DFT results

With r2SCAN+D4, we obtain for AgTe5 (Cmcm) a unit cell volume (24 atoms) of 707.3 Å³.
With GGA-PBEsol, we obtain for ZnGeSn2N4 (I-4) a cell volume of 224.2 Å³ and a number of formula units Z of 2.
Calculations on AlPd2Ba (Pmmn) with r²SCAN yield a unit-cell volume of 191.2 Å³ and a number of formula units Z of 2.
With GGA-PBEsol, we obtain for PbSi9 (Imm2) a unit cell volume of 430.4 Å³ and a number of formula units Z of 2.
With GGA-PBE, we obtain for Ga3Rh4Mn (Im-3m) a unit cell volume (16 atoms) of 223.0 Å³.
With PET-OMat-S (machine-learned potential), we obtain for Ta4W (I4/m) a unit-cell volume (Z = 2) of 178.2 Å³.
With GGA-PBEsol, we obtain for Zn2Ba4SiSb3 (Cm) a volume of the conventional unit cell (Z = 2) of 668.0 Å³ and a volume per atom of 33.40 Å³.
With optB88-vdW, we obtain for Pb5SrTe6 (C2/m) a unit cell volume of 883.0 Å³ and a number of formula units Z of 2.
Calculations on VNb3TaN5 (R3m) with PET-MAD-S 1.6 (machine-learned potential) yield a conventional cell volume (hexagonal axes, 30 atoms) of 311.5 Å³.
Calculations on SnSi4C3Ge2 (Cm) with PET-OMAD-S (machine-learned potential) yield a volume of the conventional unit cell (20 atoms) of 297.2 Å³.
Calculations on CoNa3O3 (P-1) with r²SCAN yield a volume of the conventional unit cell (14 atoms) of 189.4 Å³.
Calculations on CoFe2ScC (P4/mmm) with r²SCAN yield a unit cell volume (5 atoms) of 58.85 Å³ and a volume per atom of 11.77 Å³.
Calculations on CaRu2O5 (C2/c) with r²SCAN yield a cell volume of 346.6 Å³ and a number of atoms in the cell of 32.
With r²SCAN, we obtain for SrCF (C2/m) a cell volume V of 212.8 Å³, a number of formula units Z of 4 and a volume per atom of 17.73 Å³.
With LDA, we obtain for Pb3ZnO4 (P4mm) a volume of the conventional unit cell of 138.4 Å³ and a number of atoms in the cell of 8.
Calculations on Pb4SnSe2Te3 (R3m) with r²SCAN yield a unit cell volume (hexagonal axes) of 964.4 Å³ and a number of formula units Z of 3.